| formula | symmetry | system | method | mean atomic volume [Å3/atom] |
|---|---|---|---|---|
| Ca2PdAu | Fm-3m, #225 | +1% equibiaxial strain in (110) | MS2 | 22.9 |
| LiCuGa2SeS3 | Cm, #8 | - | r2SCAN meta-GGA | 19.8 |